Simulation summary

Li2ClBr (P-4m2) was studied in LDA, where its mean electronic relative permittivity equals 2.713, its long-wavelength refractive index (mean over directions) equals 1.647 and its birefringence (extraordinary less ordinary index) equals -0.002.
Within r2SCAN with HSE06 band edges, Si replacing B in Cu₂AlBSe₄ (I-4, No. 82) (under the most favorable growth conditions for the defect) is found to have a formation energy with Fermi level at valence band top (charge +1) of 0.10 eV, a formation energy with Fermi level at valence band top (charge 0) of 2.16 eV, a formation energy with Fermi level at valence band top (charge -1) of 3.57 eV, a formation energy with Fermi level at valence band top (charge -2) of 6.65 eV and a formation energy with Fermi level at valence band top (charge -3) of 9.13 eV.
Be replacing B in trilithium borate (Li₃BO₃) (P2₁/c, No. 14) (under the most favorable growth conditions for the defect) was studied in r2SCAN with HSE06 band edges (remark: further charges may be stable), where its formation energy with Fermi level at valence band top (charge +1) equals 0.82 eV, its formation energy with Fermi level at valence band top (charge 0) equals 0.77 eV and its formation energy with Fermi level at valence band top (charge -1) equals 3.23 eV.
Within r2SCAN+U+rVV10, MnGa₂Cl₈ (Pc, No. 7) is found to have a spontaneous polarisation of 41.4 μC/cm², a switching barrier upper bound of 183 meV/atom, a polar well depth upper bound of 183 meV/atom, an ideal switching field upper bound of 68.6 MV/cm and a non-polar reference's energy above the crystal of 183 meV/atom.
Rb₂Cd₂F₄BrCl (I4mm, No. 107) was studied in PBEsol, where its lowest optical phonon at the zone centre (negative if imaginary) equals 55.92 cm⁻¹, its mean electronic relative permittivity equals 2.617, its long-wavelength refractive index (mean over directions) equals 1.618 and its birefringence (extraordinary less ordinary index) equals 0.060.
GeSeBr (C2/m, No. 12) was studied in r2SCAN+rVV10, where its energy above hull equals 22 meV/atom, its cohesive energy equals 3.16 eV/atom and its density equals 4.09 g/cm³.
Within PBEsol, B2 ScZn (Pm-3m) (remark: doubtful) is found to have a mean Fermi velocity of 3.360 10⁵ m/s.
Ag₂SnAsTe₄ (P2/m, No. 10) was studied in r2SCAN+rVV10, where its bulk modulus equals 62 GPa.